r2SCAN gives Li2C2O4 (space group P21/c) a magnetic moment of 0.00 μB per formula unit.

r2SCAN predicts that MnCoSn4 (space group I422) has a magnetic moment of 0.00 μB per formula unit.

r2SCAN predicts that alpha-ZrSi (space group Pnma) has a magnetic moment of 0.00 μB per formula unit.

r2SCAN+rVV10 predicts that Hg2CdZnTe4 (space group I-42m) has a magnetic moment of 0.00 μB per formula unit.

r2SCAN gives LuBiGeWO8 (space group I-4) a magnetic moment of 0.00 μB per formula unit.

r2SCAN+rVV10 predicts that Y3AsTe2Cl2 (space group Immm) has a magnetic moment of 0.00 μB per formula unit.

r2SCAN predicts that MgFe2As2 (space group P42/nmc) has a magnetic moment of 0.00 μB per formula unit.

r2SCAN+rVV10 gives chalcopyrite ZnSiAs2 a magnetic moment of 0.00 μB per formula unit.

optB86b-vdW predicts that PtFe2Ni (space group R-3m) (remark: another spin order may be lower) has a magnetic moment of 6.33 μB per formula unit.

r2SCAN gives Be3Ti4N6 (space group P-6m2) a magnetic moment of 0.00 μB per formula unit.

r2SCAN gives Sc5Al3 (space group P4/mmm) a magnetic moment of 0.00 μB per formula unit.

LDA gives CoNiCu2 (space group P-6m2) a magnetic moment of 1.70 μB per formula unit.

HSE06 predicts that paramontroseite VO2 (space group Pnma) has a magnetic moment of 1.00 μB per formula unit.

r2SCAN predicts that K2Cd3Tl (space group P4332) has a magnetic moment of 0.00 μB per formula unit.

r2SCAN+U gives Cu2Ti3V(PO4)6 (space group P1) (remark: the magnetic order is undecided) a magnetic moment of 1.00 μB per formula unit.

HSE06 predicts that MnCo2Al3 (space group P4/mmm) (remark: other calculations of this phase find no net moment) has a magnetic moment of 5.69 μB per formula unit.

r2SCAN+rVV10 gives Ba2Ta2O7 (space group Cmcm) a magnetic moment of 0.00 μB per formula unit.

r2SCAN gives MnIr3Al2 (space group P-3m1) (remark: other calculations of this phase find no net moment) a magnetic moment of 4.27 μB per formula unit.

rSCAN gives LiInFe4O8 (space group F-43m) (remark: not the ground state; doubtful) a magnetic moment of 20.00 μB per formula unit.

HISS predicts that MgBeCu2F8 (space group P-1) (remark: another spin order may be lower) has a magnetic moment of 2.00 μB per formula unit.

r2SCAN predicts that BaNd4Os5Si15 (space group I4) (remark: 4f moments left out) has a magnetic moment of 0.00 μB per formula unit.

r2SCAN predicts that Hf5C2 (space group P63/mmc) has a magnetic moment of 0.00 μB per formula unit.

PBE0 predicts that CaZn(CO3)2 (space group P-4) has a magnetic moment of 0.00 μB per formula unit.

HSE12s predicts that NiFe (space group I41/amd) has a magnetic moment of 4.19 μB per formula unit.

r2SCAN gives MgAu2Ga (space group P63/mmc) a magnetic moment of 0.00 μB per formula unit.

r2SCAN gives stillwellite-type BaBPO5 a magnetic moment of 0.00 μB per formula unit.

optB86b-vdW gives monoclinic KYbW2O8 a magnetic moment of 1.00 μB per formula unit.

r2SCAN gives HVO2 (space group Cmcm) (remark: another spin order may be lower) a magnetic moment of 2.0 μB per formula unit.

r2SCAN+rVV10 gives K3YbAt6 (space group C2) a magnetic moment of 0.86 μB per formula unit.

r2SCAN gives Ir6ZnGa5 (space group Immm) a magnetic moment of 0.00 μB per formula unit.

r2SCAN gives Ti2Ru (space group P-3m1) (remark: another spin order may be lower) a magnetic moment of 1.25 μB per formula unit.

rev-vdW-DF2 predicts that CdI2-type MgI2 has a magnetic moment of 0.00 μB per formula unit.